| crystal | space group | system | functional | remark | result |
|---|---|---|---|---|---|
| MoCa2F8 | C2/m, No. 12 | - | r2SCAN+U shifted to the HSE06 gap | - | E_onset (direct absorption, α = 1/μm) 4.60 eV; theoretical absorption onset energy minus bandgap 1.46 eV; E_onset (direct absorption, α = 10/μm) 5.98 eV; absorption coefficient at 589 nm from direct transitions 0.00 per μm; ideal solar cell efficiency for a 0.5 μm thick absorber with direct absorption only 0.1 % |
| Th3P4-type Th3Sb4 | - | positive charge carriers (holes) | r2SCAN+SOC | The undoped crystal's own electrons and holes change the coefficient by 10 μV/K or more up to 10¹⁹ per cm³ at 300 K, up to 10²⁰ at 600 K and up to 10²⁰ at 900 K, and the second set's often at heavier doping and lower temperature too. Those values hang on the gap, and on giving electrons and holes the same relaxation time. r2SCAN usually makes a gap too narrow. HSE06 gives these bands a gap of 0.07 eV | maximum PF/τ at 300 K 16 ×10¹⁰ W/(m K² s); maximum PF/τ at 600 K 35 ×10¹⁰ W/(m K² s); maximum PF/τ at 900 K 46 ×10¹⁰ W/(m K² s) |